Computed values

rubidium lithium molybdate (Cc) | the RPA on the volume (on r2SCAN's orbitals) | RPA equilibrium volume 18.03 Å³ per atom